First-principles data

According to HSE06, a random solid solution of MgSiP0.733As1.267 (space group No. 122) has a band gap from the valence band maximum to the conduction band edge near k = (0.1, 0, 1) of 2.22 eV.
At the r2SCAN+U level, Sr5Ti5O13 (space group P-1) shows an E_f of -3.22 eV per atom.